Simulation summary

D03 GaFe3 (#225) by PBEsol → volume of the conventional unit cell 185.0 Å³, number of atoms in the cell 16
CsCl-type AlIr by vdW-DF-cx → cell volume V (Z = 1) 26.96 Å³
Pt4LaSi12 (#204) by r2SCAN → unit cell volume (34 atoms) 587.9 Å³
BiInRb2I6 (#225) by PET-OMat-S (machine-learned potential) → volume of the conventional unit cell (Z = 4) 2063 Å³
SiSn (#51) by vdW-DF-C09 → cell volume V (4 atoms) 109.1 Å³, volume per atom 27.29 Å³
ZnPbS2 (#187) by rev-vdW-DF2 → unit-cell volume (8 atoms) 226.6 Å³
Si3Ge (#42) by GFN1-xTB (tight binding) → conventional cell volume 379.3 Å³, number of formula units Z 4
ZrHfSe4 (#119) by MACE-MPA-0 (machine-learned potential) → cell volume 329.8 Å³, number of formula units Z 2
LaB6 (lanthanum hexaboride) (#221) by r2SCAN → cell volume 71.61 Å³, number of formula units Z 1
IrSr2SiSe6 (#4) by r2SCAN → volume of the conventional unit cell 2190 Å³, number of formula units Z 8, volume per atom 27.38 Å³
MoWS2Se2 (#12) by r²SCAN+D3(BJ) → conventional cell volume 465.6 Å³, number of formula units Z 4
TiLi2N2 (#164) by r2SCAN → unit cell volume 43.70 Å³, number of formula units Z 1
WHfSi4 (#65) by MACE-MPA-0 (machine-learned potential) → cell volume (12 atoms) 174.5 Å³
InGa3PNSb2 (Pmm2) by r2SCAN → unit cell volume (8 atoms) 181.7 Å³
InCu4Ca (#216) by r2SCAN → cell volume V (Z = 4) 370.6 Å³
Li2CuO2 (Immm) by r²SCAN+U → unit-cell volume (Z = 2) 97.10 Å³